Simulation summary

Ti<sub>3</sub>SrBa<sub>2</sub>O<sub>9</sub> (Cmm2, No. 35) by r2SCAN (remark: has imaginary modes; without LO-TO splitting) -> highest phonon wavenumber at q = 0 (without LO–TO splitting) 752 cm^-1